Formula	Space group	Theory	Result
Pt(SO₄)₂	No. 12	r2SCAN+rVV10	cell volume V (22 atoms) 281.6 Å³
NbOBr₂	No. 5	rev-vdW-DF2	cell volume V 366.8 Å³; number of formula units Z 4
Nb₂Ga₅Pd	No. 21	r²SCAN	cell volume V 252.3 Å³; number of atoms in the cell 16
Ti₆O₁₁	No. 2	r2SCAN+U	cell volume V (68 atoms) 784.7 Å³
Cd₃Zn₂Se₄Te	No. 160	HSE06	cell volume V (hexagonal axes) 833.9 Å³; number of formula units Z 3
Cs₂Na₂SeTe	No. 99	vdW-DF	cell volume V 232.6 Å³; number of formula units Z 1
Ni₄Si	No. 87	PET-OMat-S (machine-learned potential)	cell volume V 107.1 Å³; number of formula units Z 2; volume per atom 10.71 Å³
C₆H₆FNO	No. 4	r2SCAN+D3(BJ)	cell volume V 307.1 Å³; number of atoms in the cell 30
CoCuAl₅	No. 160	PET-OMat-S (machine-learned potential)	cell volume V (hexagonal axes, 21 atoms) 303.5 Å³
TaC	No. 186	PET-OMat-S (machine-learned potential)	cell volume V 113.1 Å³; number of atoms in the cell 8
FrCsRb2Pt2H4	Amm2	r²SCAN	cell volume V (20 atoms) 505.6 Å³; volume per atom 25.28 Å³
BaY₂O₂	No. 139	HISS	cell volume V 290.9 Å³; number of atoms in the cell 10
Ca2H2O	P-3m1	r²SCAN	cell volume V 65.30 Å³; number of formula units Z 1; volume per atom 13.06 Å³
Ni₅Al₂	No. 166	HSE06	cell volume V (hexagonal axes) 234.6 Å³; number of formula units Z 3; volume per atom 11.17 Å³
ZnSe	P63/mmc	MACE-MPA-0 (machine-learned potential)	cell volume V 77.49 Å³; number of formula units Z 2
BaFeCoAs₂	No. 119	r²SCAN	cell volume V 207.6 Å³; number of formula units Z 2